DFT results

Calculations on Au-197 Mossbauer data on AuRb in Pm3̄m with r2SCAN yield an electric quadrupole splitting at the gold nucleus of 0.00 mm/s.